Calculated properties

[r2SCAN+U] Be3Mn4Ge3O12S (P-43n, no. 218), at 300 K: median free path (heat carriers) = 160 nm, median speed (heat carriers) = 3.1 km/s, median lifetime (heat carriers) = 36 ps
[DFT-r2SCAN] 2H-CuGaO2 (P63/mmc), at 300 K: median free path (heat carriers) = 150 nm, median speed (heat carriers) = 3.8 km/s, median lifetime (heat carriers) = 31 ps
[DFT-r2SCAN] CaGeF6 (R-3, no. 148), at 300 K: median free path (heat carriers) = 5.4 nm, median speed (heat carriers) = 2.2 km/s, median lifetime (heat carriers) = 2.5 ps
[DFT-r2SCAN] wulfenite (PbMoO4), at 300 K: median free path (heat carriers) = 4.3 nm, median speed (heat carriers) = 1.7 km/s, median lifetime (heat carriers) = 2.8 ps